Computed values

CuIr₄La₂P₃ (space group P4̄m2) by DFT (r2SCAN) (remark: metallic, and in good metals electrons carry most of the heat) => bulk-to-shear modulus ratio 2.39, longitudinal wave velocity 4.98 km/s, vt 2.58 km/s, Debye-averaged speed of sound 2.89 km/s, θ_Debye 335 K, minimum lattice thermal conductivity κ_min 0.85 W/m·K
PtIr₂Rh (space group P4mm) by DFT (r2SCAN) (remark: metallic, and in good metals electrons carry most of the heat) => bulk-to-shear modulus ratio 1.89, longitudinal wave velocity 5.27 km/s, vt 2.94 km/s, Debye-averaged speed of sound 3.27 km/s, θ_Debye 401 K, minimum lattice thermal conductivity κ_min 1.1 W/m·K